PET-MAD-S 1.6 (machine-learned potential) gives Pt₄ZnAl₃ [I4/mmm] a bulk modulus of 171 GPa.

r2SCAN+SOC gives ordered Pd₂Si₀.₇₅Ge₀.₂₅ [I4mm] an energy of formation of -0.6 eV/atom.

r2SCAN+rVV10 predicts that HgAlTe₂ [I4/mcm] has a computed band gap of 0.0 eV.

r2SCAN+rVV10 with HSE06 band edges gives interstitial Se in Cd2ZnSe3 [Imm2] (in the growth that favours it most) a formation energy with Fermi level in mid gap of 1.65 eV.